With DFT-r2SCAN, we obtain for MoTi in No. 59 an unscreened free-carrier plasma energy ħω_p of 4.79 eV, a smallest principal value of unscreened ħω_p of 2.87 eV, a ħω of the lowest plasmon of 10.28 eV, a LSPR quality factor −ε′/ε″ (λ = 633 nm) of 0.09, an absorptance averaged over the solar spectrum in the opaque limit of 36 % and a visible light transmittance of a 10 nm film of 16 %.
Calculations on In<sub>2</sub>LaZr in No. 123 with DFT-r2SCAN yield an unscreened free-carrier plasma energy ħω_p of 4.26 eV, a smallest principal value of unscreened ħω_p of 3.03 eV, a ħω of the lowest plasmon of 12.68 eV, a LSPR quality factor −ε′/ε″ (λ = 633 nm) of 0.04, an absorptance averaged over the solar spectrum in the opaque limit of 43 % and a visible light transmittance of a 10 nm film of 23 %.